r2SCAN predicts that Mg7HgO8 [Pmmm] has a minimum optical phonon frequency ω_min at the Γ point (imaginary modes negative) of 81.61 cm⁻¹, an average lattice thermal conductivity at 300 K of 5.454 W/m·K and a mean κ_lat of the monoisotopic crystal at T = 300 K of 5.560 W/m·K.

r2SCAN gives the (001) surface of Ni3In4 [C2/m] (4.9 Å slab) a calculated band gap of 0.00 eV.